Simulation summary

crystal & symmetry & method & result \\
\hline
Be2TeSe & I-42d & r2SCAN+rVV10 & cell volume V 313.8 Å³; number of formula units Z 4; volume per atom 19.61 Å³ \\
Ag$_2$SrP$_2$ & I4/mmm & PBEsol & cell volume V (10 atoms) 193.2 Å³ \\